Q: What does DFT (PBE) give for AlTaO4 (space group Cmmm)?
A: The unit cell volume (Z = 2) is 126.8 Å³.

Task: estimate the r2SCAN+rVV10 result for Ta₂WC₂Te₂ (space group #164).
Answer: unit cell volume (Z = 1) 115.6 Å³